First-principles data

- PbHg3SSe3 (P3m1, no. 156): HSE conventional cell volume (8 atoms) 247.1 Å³
- PbSnS2 (P2_1/m, no. 11): r²SCAN+rVV10 cell volume V (16 atoms) 404.8 Å³, volume per atom 25.30 Å³
- Pb2YFe3O8 (P4/mmm): r²SCAN unit cell volume 177.1 Å³, number of formula units Z 1
- cubic SrZrO3 (Pm-3m): DFT-LDA unit cell volume 69.06 Å³, number of formula units Z 1
- K2SmYS4 (P2/m, no. 10): r²SCAN+rVV10 volume of the conventional unit cell (8 atoms) 208.6 Å³, volume per atom 26.07 Å³
- RbNCO (R3m): PBE0 volume of the unit cell (hexagonal axes) 282.1 Å³, number of atoms in the cell 12
- B7NAs6 (R3): GFN1-xTB (tight binding) cell volume (hexagonal axes) 497.5 Å³, number of formula units Z 3, volume per atom 11.84 Å³
- CaRhCu (Imma, no. 74): r²SCAN+rVV10 unit cell volume (12 atoms) 200.8 Å³, volume per atom 16.73 Å³